[DFT-PBEsol] Cd4La3LuPd8 (No. 166): average volume per atom = 20.6 A^3/atom
[DFT-r2SCAN] Y2PtAl6Ge4 (No. 166): formation energy per atom = -0.65 eV/atom
[DFT-HSE06] Ba6PdS5 (No. 12): calculated band gap E_g = 2.11 eV
[r2SCAN+rVV10] Hf2SbTe2 (No. 166): calculated E_g (with SOC) = 0.00 eV
[r2SCAN+U+rVV10] güggenite (Cu2MgO3): bulk modulus B = 120 GPa
[r2SCAN + spin-orbit coupling] NaBaSbS3 (No. 14), free holes: maximum S²σ/τ at 300 K = 4.6 ×10¹⁰ W/(m K² s), maximum S²σ/τ at 600 K = 9.1 ×10¹⁰ W/(m K² s), maximum S²σ/τ at 900 K = 11 ×10¹⁰ W/(m K² s)
[DFT-PBEsol] Ba2SrCu3As3 (R32), R32 order with 58% unlike pairs: average volume per atom = 23.3 A^3/atom
[DFT-r2SCAN] distorted antiperovskite Ca3AsN, for T = 600 K: size of cubic forces relative to harmonic forces in per cent for classical thermal motion = 22, percent of heat-carrying phonon scattering due to four-phonon processes = 22, percentage of lattice thermal conductivity from wave-like tunnelling = 33
[DFT-r2SCAN] YNi4P2 (No. 136): electric field gradient V_zz at Y = -3.61 ×10²¹ V/m², (V_xx − V_yy)/V_zz at the Y site = 0.16, electric field gradient V_zz at Ni = -1.60 ×10²¹ V/m², (V_xx − V_yy)/V_zz at the Ni site = 0.26, unsigned quadrupole coupling constant (QCC) of Ni = 6.27 MHz, highest ν_NQR(Ni) = 3.17 MHz
[DFT-r2SCAN] LaRh2Bi3 (Pmc21): average volume per atom = 24.3 A^3/atom
[DFT-r2SCAN] La3PtSi3 (No. 44): calculated band gap E_g = 0.00 eV
[DFT-HSE06] defect chalcopyrite CdGa2Te4(110) surface, outermost layer half a plane of CdGa, subsurface Te, from the bulk band edges: surface ionisation energy = 5.64 eV
[DFT-r2SCAN] Sc3Pd2Zn7 (No. 166): density of states at the Fermi level = 0.63 per eV per atom
[WC] AlP(001) surface (No. 136), t_film = 7.8 Å: surface electron affinity χ = 3.76 eV
[r2SCAN+rVV10] InGaAs2 (No. 122): mean Bader charge on indium atoms = 0.83 e, mean Bader charge on gallium atoms = 0.77 e, mean Bader charge on arsenic atoms = -0.80 e
[DFT (LDA)] MgSn2I6 (C2/m): average electron effective mass = 0.40 mₑ